HSE06 + SOC gives BiSiSe<sub>3</sub> in R-3 an undoped thermopower at 600 K with ∇T along a of -408 μV/K, an undoped thermopower at 900 K with ∇T along a of -243 μV/K, a Seebeck tensor component S<sub>cc</sub> at 600 K without doping of 444 μV/K and a Seebeck tensor component S<sub>cc</sub> at 900 K without doping of 397 μV/K. r2SCAN + SOC predicts that Ge8Te7Se in R3m (remark: The undoped crystal's own electrons and holes change the coefficient by 10 μV/K or more up to 10¹⁸ per cm³ at 600 K and up to 10¹⁹ at 900 K, and the second set's often at heavier doping and lower temperature too. Those values hang on the gap, and on giving electrons and holes the same relaxation time. r2SCAN usually makes a gap too narrow. HSE06 gives these bands a gap of 0.52 eV) has a Seebeck coefficient at zero doping and T = 300 K of 70 μV/K, a Seebeck coefficient at zero doping and T = 600 K of 119 μV/K and a Seebeck coefficient at zero doping and T = 900 K of 100 μV/K. r2SCAN + SOC predicts that Ge<sub>3</sub>Te<sub>2</sub>Se in C2/m (remark: The undoped crystal's own electrons and holes change the coefficient by 10 μV/K or more up to 10¹⁸ per cm³ at 300 K, up to 10¹⁹ at 600 K and up to 10²⁰ at 900 K, and the second set's often at heavier doping and lower temperature too. Those values hang on the gap, and on giving electrons and holes the same relaxation time. r2SCAN usually makes a gap too narrow. HSE06 gives these bands a gap of 0.31 eV) has an intrinsic thermopower along the most conductive direction at 300 K of 113 μV/K, an intrinsic thermopower along the most conductive direction at 600 K of 63 μV/K, an intrinsic thermopower along the most conductive direction at 900 K of 54 μV/K, a Seebeck coefficient α without doping (second most conductive axis, T = 300 K) of 127 μV/K, a Seebeck coefficient α without doping (second most conductive axis, T = 600 K) of 72 μV/K and a Seebeck coefficient α without doping (second most conductive axis, T = 900 K) of 50 μV/K. HSE06 + SOC gives SrCaZnN2 in I4mm an undoped thermopower at 900 K with ∇T along a of 176 μV/K and a Seebeck tensor component S<sub>cc</sub> at 900 K without doping of -1069 μV/K. r2SCAN + SOC predicts that Ta<sub>2</sub>Rh<sub>2</sub>InSb in I-42d (remark: The undoped crystal's own electrons and holes change the coefficient by 10 μV/K or more up to 10¹⁹ per cm³ at 900 K, and the second set's often at heavier doping and lower temperature too. Those values hang on the gap, and on giving electrons and holes the same relaxation time. HSE06 gives these bands a gap of 1.21 eV) has an undoped thermopower at 600 K with ∇T along a of -64 μV/K, an undoped thermopower at 900 K with ∇T along a of -119 μV/K, a Seebeck tensor component S<sub>cc</sub> at 600 K without doping of -597 μV/K and a Seebeck tensor component S<sub>cc</sub> at 900 K without doping of -420 μV/K. HSE06 + SOC predicts that Sb2Se3 in P21/m has an intrinsic S at T = 300 K along the principal axis with the smallest σ of -566 μV/K, an intrinsic S at T = 600 K along the principal axis with the smallest σ of -307 μV/K and an intrinsic S at T = 900 K along the principal axis with the smallest σ of -237 μV/K. r2SCAN + SOC predicts that LaAs2P in Pm (remark: The undoped crystal's own electrons and holes change the coefficient by 10 μV/K or more up to 10¹⁹ per cm³ at 300 K, up to 10²⁰ at 600 K and up to 10²¹ at 900 K, and the second set's often at heavier doping and lower temperature too. Those values, of which some even have their sign reversed, hang on the overlap, and on giving electrons and holes the same relaxation time. r2SCAN can close a real gap. HSE06 gives these bands no gap) has an intrinsic S at T = 300 K along the principal axis with the smallest σ of 170 μV/K, an intrinsic S at T = 600 K along the principal axis with the smallest σ of 140 μV/K and an intrinsic S at T = 900 K along the principal axis with the smallest σ of 114 μV/K. HSE06 + SOC gives Cd<sub>2</sub>ZnTe<sub>2</sub>Se in Cmc2<sub>1</sub> an undoped thermopower at 900 K with ∇T along a of -587 μV/K, a thermoelectric power of the undoped crystal parallel to the b axis at 900 K of -628 μV/K and a Seebeck tensor component S<sub>cc</sub> at 900 K without doping of -705 μV/K. r2SCAN + SOC predicts that AuCl in I41/amd has a Seebeck coefficient at zero doping and T = 900 K of -480 μV/K. HSE06 + SOC gives Bi<sub>3</sub>AsSe<sub>3</sub> in P2<sub>1</sub>/m a Seebeck coefficient at zero doping and T = 300 K of -22 μV/K, a Seebeck coefficient at zero doping and T = 600 K of -29 μV/K and a Seebeck coefficient at zero doping and T = 900 K of -50 μV/K.